tetragonal mercury(I) chloride (I4/mmm); revPBE+D3; unit cell volume (8 atoms): 220.6 Å³; volume per atom: 27.58 Å³
orthorhombic MoNbAs (Pnma); DFT (PBE); unit cell volume: 195.2 Å³; number of formula units Z: 4
Y3NbO7 (Pnma); MACE-MPA-0 (machine-learned potential); unit cell volume: 603.5 Å³; number of formula units Z: 4; volume per atom: 13.71 Å³
monoclinic GaInSc2S6 (Cm); DFT (PBE); unit cell volume: 448.0 Å³; number of formula units Z: 2; volume per atom: 22.40 Å³
orthorhombic GaZnSr (Imm2); DFT (PBEsol); unit cell volume (Z = 4): 272.5 Å³; volume per atom: 22.70 Å³
Ni9Al3C (P4/mmm); MACE-MPA-0 (machine-learned potential); volume of the conventional unit cell: 144.0 Å³; number of formula units Z: 1
rhombohedral ordered Ga0.75Al0.25P0.75Sb0.25 (R3m); r2SCAN meta-GGA; volume of the unit cell (hexagonal axes, 24 atoms): 537.1 Å³; volume per atom: 22.38 Å³
Ca4MgSe5 (R-3m); r2SCAN meta-GGA; volume of the conventional unit cell (hexagonal axes, Z = 3): 748.4 Å³; volume per atom: 24.95 Å³